Simulation summary

formula; symmetry; system; method; remark; result
SmN; Fm-3m; -; r2SCAN; "has imaginary modes; may be too low, without LO-TO splitting"; maximum phonon frequency 562 cm⁻¹
Pb3SnSe4; C2/m; at 2 GPa; PBE0; -; calculated energy band gap 0.78 eV
TiVW; P4/nmm; -; r2SCAN; -; "number of electrons in occupied 3d states per Ti atom 2.9; titanium 3d band centre (filled states only, Fermi level at zero) -1.42 eV; number of electrons in occupied 3d states per V atom 3.9; vanadium 3d band centre (filled states only, Fermi level at zero) -1.45 eV; number of electrons in occupied 5d states per W atom 5.1; tungsten 5d band centre (filled states only, Fermi level at zero) -2.04 eV"
(001)-oriented copper(II) arsenate surface; P1̄, no. 2; top layer 2 O, then Cu; r2SCAN; -; "unoccupied surface-state position below the conduction band edge 0.31 eV; scalar surface stress ½ Tr f (positive if tensile) 1.0 N/m"